crystal; symmetry; method; bulk modulus B_0 [GPa]
YSc2Si4; Immm; r2SCAN; 104